{"compound": "Hf8Bi", "space_group": "I4/mmm", "method": "r²SCAN", "nearest neighbours (Hf–Hf) [Å]": 3.00, "nearest neighbours (Hf–Bi) [Å]": 3.20}
{"compound": "YIrSi", "space_group": "Pnma", "method": "r²SCAN", "nearest neighbours (Ir–Si) [Å]": 2.46, "nearest neighbours (Y–Si) [Å]": 2.93}
{"compound": "orthorhombic AgCuNi2F8", "space_group": "Cmmm, no. 65", "method": "r²SCAN+U", "nearest neighbours (Cu–F) [Å]": 1.95, "nearest neighbours (Ni–F) [Å]": 1.98, "nearest neighbours (Ag–F) [Å]": 2.13}
{"compound": "rhombohedral MoGa5", "space_group": "R-3c, no. 167", "method": "r²SCAN", "nearest neighbours (Mo–Ga) [Å]": 2.66, "nearest neighbours (Ga–Ga) [Å]": 2.70}
{"compound": "saltonseaite (K3NaMnCl6)", "method": "r²SCAN+U+rVV10", "nearest neighbours (Mn–Cl) [Å]": 2.54, "nearest neighbours (Na–Cl) [Å]": 2.81, "nearest neighbours (K–Cl) [Å]": 3.16}
{"compound": "Pb2NpTeO8", "space_group": "P21/c", "method": "r²SCAN", "nearest neighbours (Np–O) [Å]": 1.82, "nearest neighbours (Te–O) [Å]": 1.91, "nearest neighbours (Pb–O) [Å]": 2.39}
{"compound": "monoclinic ordered SrSn0.5Ge0.5", "space_group": "P2_1/m, no. 11", "method": "r²SCAN", "nearest neighbours (Sn–Ge) [Å]": 2.80, "nearest neighbours (Sr–Ge) [Å]": 3.33}
{"compound": "orthorhombic Ta2NbGe", "space_group": "Cmcm, no. 63", "method": "r²SCAN", "nearest neighbours (Ta–Ge) [Å]": 2.61, "nearest neighbours (Nb–Ge) [Å]": 2.72}
{"compound": "Ba2Lu2O5", "space_group": "P4/mmm", "method": "r²SCAN", "nearest neighbours (Lu–O) [Å]": 2.05, "nearest neighbours (Ba–O) [Å]": 2.79}
{"compound": "monoclinic Sc6GeSe3S2", "space_group": "C2/m, no. 12", "method": "r²SCAN", "nearest neighbours (Sc–S) [Å]": 2.62, "nearest neighbours (Sc–Ge) [Å]": 2.63, "nearest neighbours (Sc–Se) [Å]": 2.77}
{"compound": "orthorhombic ScNiRhIr", "space_group": "Pmmm, no. 47", "method": "r²SCAN", "nearest neighbours (Ni–Ir) [Å]": 2.68, "nearest neighbours (Sc–Rh) [Å]": 2.68}
{"compound": "BaPb3S4", "space_group": "Cmmm", "method": "r²SCAN+rVV10", "nearest neighbours (Pb–S) [Å]": 2.97, "nearest neighbours (Ba–S) [Å]": 3.08}
{"compound": "rhombohedral Ba3SbO6", "space_group": "R-3, no. 148", "method": "r²SCAN", "nearest neighbours (Sb–O) [Å]": 1.99, "nearest neighbours (Ba–O) [Å]": 2.59}
{"compound": "triclinic AgCd2(BO3)2", "space_group": "P-1, no. 2", "method": "r²SCAN", "nearest neighbours (B–O) [Å]": 1.36, "nearest neighbours (Ag–O) [Å]": 2.14, "nearest neighbours (Cd–O) [Å]": 2.20}
{"compound": "Pd2CuGa", "space_group": "P4/mmm", "method": "r²SCAN", "nearest neighbours (Pd–Cu) [Å]": 2.64, "nearest neighbours (Pd–Ga) [Å]": 2.64}
{"compound": "Sr8Pd2P", "space_group": "C2/m", "method": "r²SCAN+rVV10", "nearest neighbours (Sr–P) [Å]": 2.91, "nearest neighbours (Sr–Pd) [Å]": 2.96}